DFT results

We ran r2SCAN+rVV10 on SbAsPCl13 (space group Cmc21) and found that its D_calc is 2.55 g/cm^3, its energy above the lowest-energy combination of other phases is 3 meV/atom and its cohesive energy is 2.58 eV per atom. When ZnIr3U2 (space group P6_3/mmc) is calculated with DFT-r2SCAN, the bulk modulus B is 196 GPa. We ran HSE06+SOC on holes in ZnCdSe2 (space group P3m1) and found that its maximum PF/τ at room temperature is 5.2 ×10¹⁰ W/(m K² s), its maximum PF/τ at 600 K is 17 ×10¹⁰ W/(m K² s) and its maximum PF/τ at 900 K is 31 ×10¹⁰ W/(m K² s). We ran DFT-r2SCAN on Tm2CuS2O14Te2 (space group P-1) and found that its modulus of rigidity is 38.6 GPa, its Young's modulus of elasticity is 96.0 GPa, its Poisson's coefficient ν is 0.24, its D_calc is 5.75 g/cm^3, its hydrostatic bulk modulus is 61.3 GPa and its universal anisotropy factor AU is 0.64. We ran r2SCAN+rVV10 on Cs2BaSn2Se4 (space group C2/m) and found that its energy above the hull (EAH) is 30 meV/atom, its cohesive energy is 3.66 eV per atom, its D_calc is 4.95 g/cm^3 and its formation enthalpy with spin-orbit coupling is -1.265 eV per atom. We ran SevenNet-l3i5 (machine-learned potential) on Sn2AgMgSr (space group I-4m2) (+3% strain along [001], no Poisson relaxation) and found that its strain energy is 4.544 meV/atom and its uniaxial stress (tension positive) is 1.714 GPa. We ran r2SCAN+SOC on holes in ZnCdSi2P4 (space group I-4) and found that its peak thermoelectric power factor per relaxation time at room temperature for a thermopower magnitude of 100 μV/K or more is 21 ×10¹⁰ W/(m K² s). We ran MS1 on Ba2RbSbO (space group P4/mmm) and found that its cell volume per atom is 32.6 Å3/atom. We ran DFT-r2SCAN on NaFrH2 (space group P4/nmm) and found that its ab-plane effective electron mass is 0.44 m0 and its electron mass parallel to the c-axis is 0.46 m0. We ran HSE06+SOC on Zn2CuSr2P3 (space group P6_3/mmc) and found that its undoped Seebeck coefficient at 600 K is 103 uV/K. We ran a learned potential, on slabs that it relaxed and DFT didn't on Ta3Sn (space group Pm-3n) and found that its ⟨γ⟩_Wulff (MLIP-relaxed slabs, not DFT-relaxed) is 2.37 J m-2, its fractional contribution of the dominant facet family to the Wulff surface area, using MLFF-relaxed rather than DFT-relaxed slabs is 81 %, its flatness of the equilibrium crystal shape from slabs relaxed with a machine-learning potential rather than DFT is 1, its equilibrium morphology elongation (slabs optimised with an ML potential, not with DFT) is 1 and its ECS sphericity from MLFF-relaxed slabs without DFT relaxation is 0.97. When Mn3CoO8 (space group R-3m) is calculated with r2SCAN+U, the principal EFG component Vzz at the Co site is 16.5 ×10²¹ V/m², the cobalt electric field gradient (EFG) asymmetry parameter is 0.00, the magnitude of the Co quadrupole coupling constant is 168 MHz, the highest-frequency Co NQR line is 36.0 MHz, the principal EFG component Vzz at the Mn site is -2.76 ×10²¹ V/m² and the manganese electric field gradient (EFG) asymmetry parameter is 0.13. We ran r2SCAN+rVV10 on GdTl9Te6 (space group I4/m) and found that its energy above the hull (EAH) is 0.0 meV/atom, its cohesive energy is 3.10 eV per atom, its D_calc is 8.83 g/cm^3 and its formation enthalpy with spin-orbit coupling is -0.509 eV per atom. We ran MACE-MPA-0 (machine-learned potential) on RhRu3 (space group Imm2) and found that its G_VRH is 198.0 GPa, its Hill-averaged Young's modulus is 499.3 GPa, its isotropic Poisson ratio (VRH) is 0.261, its polycrystalline P-wave velocity is 7.102 km/s, its transverse acoustic velocity vT in polycrystalline form is 4.040 km/s and its θD from elastic constants is 556.1 K. We ran DFT-r2SCAN on FeB2 (space group Pnma) and found that its largest ωLO among the polar modes is 947 cm^-1. We ran DFT-HSE06 on Sc on Hf's site next to Sc on Hf's site in HfO2 (space group Pca21) and found that its net magnetic moment of the defect with charge 0 is 0 Bohr magnetons and its net magnetic moment of the defect with charge -2 is 0 Bohr magnetons. We ran PBEsol+DMFT at 600 K with J = 0.45 eV, paramagnetic on Nb5CrO6 (space group P4/mmm) (j: 0.45, double counting: following, bands: pbesol, kelvin: 600) and found that its Eg (DMFT, paramagnetic) is 0.0 eV, its m*/m_DFT from DMFT is 2.12, its DMFT Sommerfeld coefficient Cel/T per formula unit is 40.8 mJ/(mol K²), its largest long-lived local moment of the paramagnet along a single axis from dynamical mean-field theory is 1.41 Bohr magnetons and its largest equal-time local moment along one axis in DMFT is 2.08 Bohr magnetons. We ran DFT-r2SCAN on AlMn3Ti2 (space group P6_3/mmc) and found that its modulus of rigidity is 79 GPa. When Al2ZnPd4La (space group R-3m) is calculated with DFT-r2SCAN, the formation energy is -0.81 eV per atom. When Sn3CoCu2S8 (space group R-3m) is calculated with DFT-r2SCAN, the Cu 3d PDOS per atom integrated over occupied states is 9.7, the centroid of the occupied Cu 3d PDOS (EF = 0) is -2.32 eV, the Co 3d PDOS per atom integrated over occupied states is 7.7, the centroid of the occupied Co 3d PDOS (EF = 0) is -1.77 eV, the Sn 5s PDOS per atom integrated over occupied states is 1.2 and the centroid of the occupied Sn 5s PDOS (EF = 0) is -8.83 eV. When Pt2LaBa (space group R-3m) is calculated with DFT-r2SCAN, the mean Bader charge on barium atoms is 1.24 e, the mean Bader charge on lanthanum atoms is 1.60 e and the mean Bader charge on platinum atoms is -1.42 e. We ran r2SCAN+rVV10 on the 119Sn Mössbauer spectrum of Cs2SrSnCl6 (space group Fm-3m) and found that its Sn Mössbauer isomer shift with respect to CaSnO3 or SnO2 is 4.44 mm/s and its nuclear quadrupole splitting of Sn is 0.00 mm/s. We ran r2SCAN+rVV10 on Sr2CaPt (space group Cmcm) and found that its hyperbolic bandwidth is 0.00 eV and its average interband ε₂ between 800 and 2500 nm is 32. When Zn3PbS4 (space group P-43m) is calculated with MACE-MPA-0+D3(BJ) (machine-learned potential), the lowest optical phonon frequency at Γ (imaginary shown as negative) is 40.17 cm^-1. When a gallium-on-aluminum antisite in AlGaCu2Se4 (space group I-42m) (at the allowed chemical potentials that minimize its formation energy) is calculated with r2SCAN with HSE06 band edges, the formation energy with the Fermi level at midgap is -0.01 eV. We ran r2SCAN+SOC on holes in SrCaO4 (space group C2/m) and found that its maximum PF/τ at room temperature is 23 ×10¹⁰ W/(m K² s), its maximum PF/τ at 600 K is 43 ×10¹⁰ W/(m K² s) and its maximum PF/τ at 900 K is 52 ×10¹⁰ W/(m K² s). When amorphous H30B29N21Si20 at 1.978 g/cm³ is calculated with r2SCAN+rVV10 (remark: a learned potential made the glass), the ε∞ is 6.00 and the static dielectric constant ε0 is 8.75. When the (10-10) face of Mg5Te4Se (space group P3m1) (top layer Mg5Te3Se2, then Mg5Te5, from the bulk band edges) is calculated with r2SCAN+rVV10, the surface ionization energy is 5.90 eV. We ran SevenNet-l3i5 (machine-learned potential) on FeZnP2O7 (space group P1) and found that its lowest optical phonon frequency at Γ (imaginary shown as negative) is 71.27 cm^-1. When CaLa2Cu (space group P4/mmm) is calculated with DFT-r2SCAN, the cell volume per atom is 33.1 Å3/atom. When a neutral vacant manganese site in Ruddlesden-Popper Mn2Sr3O7 (48-atom simulation cell) is calculated with PBEsol+DMFT (remark: not the ground state), the largest long-lived d-shell local moment in the paramagnetic state is 2.933 Bohr magnetons and the instantaneous d-shell moment (maximum over sites) is 3.146 Bohr magnetons. We ran HSE06+D3 on Zr2HfS5Te (space group P1) (biaxially strained by +2% in the (001) plane) and found that its longest Hf–neighbour distance in the first coordination sphere is 2.556 Å and its strain along the (001) plane normal is -0.869 %.